At the PBEsol with spin–orbit coupling level, Zr$_3$PtCu$_2$Al$_3$ (space group P-62m) shows a ρ(300 K) of 58 micro-ohm cm.
According to r2SCAN, Y$_3$As$_2$S (space group Immm) has a ρ(300 K) of 17 micro-ohm cm.
According to r2SCAN, TiMo$_4$ (space group R-3m) has a ρ(300 K) of 8 micro-ohm cm.
At the r2SCAN level, Sc2Ga2Te (space group R-3m) shows a ρ(300 K) of 24 micro-ohm cm.
According to r2SCAN, ScW2Al4 (space group I4/mmm) has a ρ(300 K) of 18 micro-ohm cm.
According to r2SCAN, RhAl$_3$ (space group Cmcm) has a ρ(300 K) of 12 micro-ohm cm.
According to PBEsol, DyNi2B2 (space group C2/c, #15) has a ρ(300 K) of 43 micro-ohm cm.
At the r2SCAN level, L12 CuAu$_3$ shows a ρ(300 K) of 5 micro-ohm cm. As measured, CuAu3 (Pm-3m) has a resistivity of 3.7 μΩ cm (ordered L1_2, 298 K, phonon part only, residual resistivity subtracted).
At the PBEsol level, YRu4B4 (space group I41/acd) shows a ρ(300 K) of 140 micro-ohm cm.
At the r2SCAN level, Hf$_2$Zr$_2$CN$_3$ (space group Pmm2) (at the lattice parameters of Hf$_2$Ti$_2$CN$_3$) shows a ρ(300 K) of 10 micro-ohm cm.
According to r2SCAN, Ca$_2$AuCu (space group Amm2) has a ρ(300 K) of 12 micro-ohm cm.
According to PBEsol, TlEuS$_2$ (space group R-3m) has a ρ(300 K) of 90 micro-ohm cm.
At the PBEsol with spin–orbit coupling level, Ta2AlC MAX phase (space group P63/mmc) shows a ρ(300 K) of 16 micro-ohm cm. When it is measured, the resistivity is 23 μΩ cm (273 K).
At the r2SCAN level, ScRhGa$_5$ (space group P4/mmm) shows a ρ(300 K) of 17 micro-ohm cm.
At the PBEsol level, NbNi$_6$Si (space group P-6m2) (at the lattice parameters of NbNi$_6$Ga) shows a ρ(300 K) of 21 micro-ohm cm.
At the PBEsol level, Ti2CN (space group Pnnm) shows a ρ(300 K) of 51 micro-ohm cm.